With r²SCAN, we obtain for Ti6AlAs2 [P-62m] a bare conduction-electron plasma energy E_p of 2.08 eV, a smallest principal Drude plasma energy ħω_p of 1.58 eV, a lowest plasmon frequency of 18.53 eV, a plasmonic FOM (−Re ε/Im ε) at 633 nm of 0.37, a solar energy absorption of an opaque layer of 44 % and a visible transmittance T_vis at a film thickness of 10 nm of 33 %.